Computed values

Compound  Space group  System  Theory  Remark  Result
CaGa4O7  C2/c  (111) surface, ending in O over Ca, Ga and O, from the bulk band edges  HSE06  -  surface electron affinity 3.11 eV
ZnNiC4N4(1 0 2) surface  P42/mcm  top layer N (out of CN), then C (out of CN) and CN, from the bulk band edges  r2SCAN  -  surface electron affinity 3.30 eV
LiNbO3-type ScFeO3  -  -  GW (G₀W₀@r2SCAN)  -  calculated least direct gap 3.28 eV; calculated band gap with spin-orbit coupling 3.22 eV; quasiparticle weight at valence top 0.72; quasiparticle weight at conduction bottom 0.63
NiMo  P4/mmm  -  PET-OMat-S (machine-learned potential)  -  formation energy 0.01 eV per atom
Sr2PdH4  Pnma  -  r2SCAN  -  hole Frohlich coupling 1.81; hole polaron binding 81 meV; hole polaron mass 1.2 m_e; mean longitudinal polar phonon 44 meV
Al2MgSi2  P-3m1  -  r2SCAN with spin–orbit coupling  The undoped crystal's own electrons and holes change the coefficient by 10 μV/K or more up to 10²¹ per cm³ at 300 K, up to 10²¹ at 600 K and up to 10²¹ at 900 K, and the second set's often at heavier doping and lower temperature too. Those values, of which some even have their sign reversed, hang on the overlap, and on giving electrons and holes the same relaxation time. r2SCAN can close a real gap. HSE06 gives these bands no gap  undoped conductivity over relaxation time (a, 300 K) 66 ×10¹⁸ per Ω m s; undoped conductivity over relaxation time (a, 600 K) 74 ×10¹⁸ per Ω m s; undoped conductivity over relaxation time (a, 900 K) 86 ×10¹⁸ per Ω m s; undoped conductivity over relaxation time (c, 300 K) 76 ×10¹⁸ per Ω m s; undoped conductivity over relaxation time (c, 600 K) 80 ×10¹⁸ per Ω m s; undoped conductivity over relaxation time (c, 900 K) 84 ×10¹⁸ per Ω m s
PdCoAgO4  Imma  T = 300 K  r2SCAN+U  -  lattice thermal conductivity 9.6 W/(m K); isotopically pure lattice thermal conductivity 9.8 W/(m K); lattice thermal conductivity in 100 nm grains 6.5 W/(m K); lattice thermal diffusivity 3.5 mm²/s; isochoric heat capacity 2.73 MJ/(m³ K); heat capacity weighted anharmonic linewidth percent of frequency 0.94
Mg2Cs2Te3  C2/m  -  r2SCAN+rVV10  -  calculated Kane energy of the transition across the least direct gap 0.54 eV
AlAuFe2  I4/mmm  -  r2SCAN  -  nearest neighbours (Au–Al) 2.59 Å; nearest neighbours (Fe–Fe) 2.59 Å
Zr0.76Cu0.24 amorphous alloy  -  -  r2SCAN  a learned potential made the glass; not converged  thermopower at 300 K 2.2 μV/K
Rh (001) bonded to polar orthorhombic hafnia-type ZrO2 (210)  -  -  r2SCAN+rVV10  this method failed a lab check: a work of adhesion's change between two substrates  work of separation 1.73 J/m²; work of adhesion (at most twice the metal's surface energy) 1.73 J/m²; contact angle 116 degrees
GaIr3Hf3Ge2(10-10) surface  P-62m  d_slab = 5.6 Å  PBEsol  -  density of states within about 0.2 eV of the Fermi level 0.686 states/eV per atom
Ga5CoZr3  P-62m  -  r2SCAN  -  electrons per atom (filled shells, Zr 4d) 3.1; band centre from the Fermi level (filled shells, Zr 4d) -2.53 eV; electrons per atom (filled shells, Co 3d) 7.9; band centre from the Fermi level (filled shells, Co 3d) -2.10 eV; electrons per atom (filled shells, Ga 4s) 1.0; band centre from the Fermi level (filled shells, Ga 4s) -7.58 eV
Zr2NiSi  Amm2  -  r2SCAN  -  formation energy -0.72 eV per atom
NaP  P212121  As on P's site, site 4a at 0.15 0.18 0.12, in the growth that favours it most  r2SCAN with HSE06 band edges  -  formation energy with Fermi level at valence band top (charge +2) 1.01 eV; formation energy with Fermi level at valence band top (charge 0) 0.03 eV; formation energy with Fermi level at valence band top (charge -1) 1.94 eV; formation energy with Fermi level at valence band top (charge -2) 3.84 eV
Ag2CaSiSe4  I-42m  -  SevenNet-0 (machine-learned potential)  -  volume 24.7 Å³ per atom